{"compound": "Fe7Ni", "space_group": "Im-3m, cubic", "method": "DFT-r2SCAN", "mean Bader charge (Fe) [e]": 0.06, "mean Bader charge (Ni) [e]": -0.43}
{"compound": "Sr2AgAl7", "space_group": "P4mm", "method": "DFT-r2SCAN", "mean Bader charge (Sr) [e]": 1.33, "mean Bader charge (Ag) [e]": -1.80, "mean Bader charge (Al) [e]": -0.12}
{"compound": "Mg3MnTe4", "space_group": "Pmn2_1, orthorhombic", "method": "r2SCAN+rVV10", "mean Bader charge (Mg) [e]": 1.60, "mean Bader charge (Mn) [e]": 1.00, "mean Bader charge (Te) [e]": -1.45}
{"compound": "Y8SiTe3S3", "space_group": "R-3m, rhombohedral", "method": "r2SCAN+rVV10", "mean Bader charge (Y) [e]": 1.54, "mean Bader charge (Si) [e]": -2.21, "mean Bader charge (Te) [e]": -1.53, "mean Bader charge (S) [e]": -1.84}
{"compound": "Tl4O3", "space_group": "P2_1/m, monoclinic", "method": "r2SCAN+rVV10", "mean Bader charge (Tl) [e]": 0.85, "mean Bader charge (O) [e]": -1.14}
{"compound": "C16H16N4O3", "space_group": "P-1", "method": "r2SCAN+rVV10", "mean Bader charge (C) [e]": 0.32, "mean Bader charge (H) [e]": 0.14, "mean Bader charge (O) [e]": -1.23, "mean Bader charge (N) [e]": -0.95}
{"compound": "KTl2BiBr6", "space_group": "R3", "method": "r2SCAN+rVV10", "mean Bader charge (K) [e]": 0.84, "mean Bader charge (Tl) [e]": 0.71, "mean Bader charge (Bi) [e]": 1.55, "mean Bader charge (Br) [e]": -0.64}
{"compound": "Hf2Ir2BiSb", "space_group": "Pm", "method": "DFT-r2SCAN", "mean Bader charge (Hf) [e]": 1.75, "mean Bader charge (Ir) [e]": -1.77, "mean Bader charge (Bi) [e]": -0.01, "mean Bader charge (Sb) [e]": 0.04}
{"compound": "BaIr2Zn5", "space_group": "Immm, orthorhombic", "method": "DFT-r2SCAN", "mean Bader charge (Ba) [e]": 1.31, "mean Bader charge (Ir) [e]": -1.31, "mean Bader charge (Zn) [e]": 0.26}
{"compound": "Hf4InAl", "space_group": "C2/m", "method": "DFT-r2SCAN", "mean Bader charge (Hf) [e]": 0.46, "mean Bader charge (In) [e]": -1.01, "mean Bader charge (Al) [e]": -0.81}
{"compound": "Rb4SnO3", "space_group": "Cc, monoclinic", "method": "r2SCAN+rVV10", "mean Bader charge (Rb) [e]": 0.79, "mean Bader charge (Sn) [e]": 1.06, "mean Bader charge (O) [e]": -1.40}
{"compound": "K2Li4AsP", "space_group": "Pmm2, orthorhombic", "method": "DFT-r2SCAN", "mean Bader charge (K) [e]": 0.74, "mean Bader charge (Li) [e]": 0.85, "mean Bader charge (As) [e]": -2.42, "mean Bader charge (P) [e]": -2.45}
{"compound": "CsSrCrO4", "space_group": "P2_1/m, monoclinic", "method": "r2SCAN+U", "mean Bader charge (Cs) [e]": 0.88, "mean Bader charge (Sr) [e]": 1.64, "mean Bader charge (Cr) [e]": 2.04, "mean Bader charge (O) [e]": -1.14}
{"compound": "B1 KI", "method": "r2SCAN+rVV10", "mean Bader charge (K) [e]": 0.83, "mean Bader charge (I) [e]": -0.83}
{"compound": "RbGe3P3", "space_group": "Pmc2_1, orthorhombic", "method": "r2SCAN+rVV10", "mean Bader charge (Rb) [e]": 0.79, "mean Bader charge (Ge) [e]": 0.47, "mean Bader charge (P) [e]": -0.73}
{"compound": "Ba3CaPt2O9", "space_group": "P-3m1, trigonal", "method": "DFT-r2SCAN", "mean Bader charge (Ba) [e]": 1.60, "mean Bader charge (Ca) [e]": 1.56, "mean Bader charge (Pt) [e]": 1.81, "mean Bader charge (O) [e]": -1.11}
{"compound": "Ga2Sn2Bi", "space_group": "P4/mbm, tetragonal", "method": "r2SCAN+rVV10", "mean Bader charge (Ga) [e]": 0.03, "mean Bader charge (Sn) [e]": -0.02, "mean Bader charge (Bi) [e]": -0.02}
{"compound": "Ba8PtAs2", "space_group": "C2/m", "method": "DFT-r2SCAN", "mean Bader charge (Ba) [e]": 0.74, "mean Bader charge (Pt) [e]": -1.95, "mean Bader charge (As) [e]": -1.98}
{"compound": "Ag5Zn4Ga2", "space_group": "C2/m, monoclinic", "method": "DFT-r2SCAN", "mean Bader charge (Ag) [e]": -0.20, "mean Bader charge (Zn) [e]": 0.22, "mean Bader charge (Ga) [e]": 0.06}
{"compound": "ZnPtTeO6", "space_group": "P4_2nm, tetragonal", "method": "DFT-r2SCAN", "mean Bader charge (Zn) [e]": 1.46, "mean Bader charge (Pt) [e]": 1.73, "mean Bader charge (Te) [e]": 3.35, "mean Bader charge (O) [e]": -1.09}
{"compound": "BaFeMo2O8", "space_group": "C2/m", "method": "r2SCAN+U", "mean Bader charge (Ba) [e]": 1.68, "mean Bader charge (Fe) [e]": 1.61, "mean Bader charge (Mo) [e]": 2.74, "mean Bader charge (O) [e]": -1.10}
{"compound": "Ac2ScCrO6", "space_group": "P2_1/c, monoclinic", "method": "r2SCAN+U", "mean Bader charge (Sc) [e]": 2.05, "mean Bader charge (Cr) [e]": 1.86, "mean Bader charge (Ac) [e]": 2.26, "mean Bader charge (O) [e]": -1.40}
{"compound": "TiTaP", "space_group": "Pnma, orthorhombic", "method": "DFT-r2SCAN", "mean Bader charge (Ti) [e]": 1.25, "mean Bader charge (Ta) [e]": 0.51, "mean Bader charge (P) [e]": -1.76}
{"compound": "Ca2Ir4Ge3Si", "space_group": "P-4m2, tetragonal", "method": "DFT-r2SCAN", "mean Bader charge (Ca) [e]": 1.44, "mean Bader charge (Ir) [e]": -1.25, "mean Bader charge (Ge) [e]": 0.35, "mean Bader charge (Si) [e]": 1.04}